Simulation summary

We ran r²SCAN on MnBiO in R$\bar{3}$m (remark: doubtful) and found that its electron spin polarization in an energy window around E$_{F}$ is 50.11 %.